Computed values

Co₂MgSi [Fm3̄m, No. 225] by BEEF-vdW => bulk modulus K 164 GPa
Hf₃Sb [I4̄, No. 82] by PBEsol => bulk modulus K 123 GPa
Mg₂Ni₃Al [R3̄m, No. 166] by r²SCAN => bulk modulus K 123 GPa
Y₃NiRu₂ [P4/mmm, No. 123] by r²SCAN => bulk modulus K 108 GPa
ZrTi₄Zn [P4/mmm, No. 123] by r²SCAN => bulk modulus K 110 GPa
Ca₄LaO(BO₃)₃ [Cm, No. 8] by HSE06 => bulk modulus K 99 GPa
Ba₂CaCuFe₂F₁₄ [C2/c, No. 15] by r2SCAN+U => bulk modulus K 57 GPa
Ba3In4Bi2 [C2/m] by r2SCAN+rVV10 => bulk modulus K 32 GPa
Ga₂₆O₃N₂₁ [Pm, No. 6] by r²SCAN => bulk modulus K 168 GPa
KInSb3P [P21/m] by r²SCAN => bulk modulus K 25 GPa
MgIrIn [P42/mmc] by r²SCAN => bulk modulus K 112 GPa
Zn2InSe4 [I-4] by r2SCAN+rVV10 => bulk modulus K 40 GPa
CrCo₆Al₅ [Cmmm, No. 65] by r²SCAN => bulk modulus K 186 GPa
B3PAsSb [P3m1] by MACE-MPA-0 (machine-learned potential) => bulk modulus K 145 GPa
Ca2LaRh [Cmcm] by r²SCAN => bulk modulus K 28 GPa
Ti₅GaSb₃ [P6₃/mcm, No. 193] by r²SCAN => bulk modulus K 124 GPa
Nb₂Pd₃Pt₃ [Pmmm, No. 47], superlattice period 1 + 1 by MACE-MPA-0 (machine-learned potential) => bulk modulus K 235 GPa
CaMgSe₂ [R3̄m, No. 166] by r2SCAN+rVV10 => bulk modulus K 60 GPa
PbP₂Te₄ [R3̄m, No. 166] by rVV10 => bulk modulus K 42 GPa
LaTlTe2 [R-3m] by r²SCAN => bulk modulus K 31 GPa
Ca₂LuInSe₄ [Cmmm, No. 65] by r²SCAN => bulk modulus K 49 GPa
CrTi4N5 [I4/mmm] by r²SCAN => bulk modulus K 287 GPa
BaCa₂Sb₂ [P3̄m1, No. 164] by PBEsol => bulk modulus K 32 GPa
double perovskite Sr₂CuTeO₆ by r2SCAN+U+rVV10 => bulk modulus K 140 GPa
Ba₄GeTe₂ [I4̄2d, No. 122] by r2SCAN+rVV10 => bulk modulus K 29 GPa
Nb₆AuAl [Pm3̄, No. 200] by r²SCAN => bulk modulus K 177 GPa
GdAlO₃ perovskite by AM05 => bulk modulus K 194 GPa; vs expt.: bulk modulus 203 GPa (perovskite, isotropic aggregate)
NaMg₃AlMo₅O₂₀ [P1̄, No. 2] by r²SCAN => bulk modulus K 69 GPa
Ta₆V₅Ru [Immm, No. 71] by r²SCAN => bulk modulus K 185 GPa
GeIBr2 [C2/m] by rVV10 => bulk modulus K 11 GPa
Rb2BeSiO4 [F-43m] by r²SCAN => bulk modulus K 109 GPa
TiPt₄Zn₃ [Pmma, No. 51] by r²SCAN => bulk modulus K 202 GPa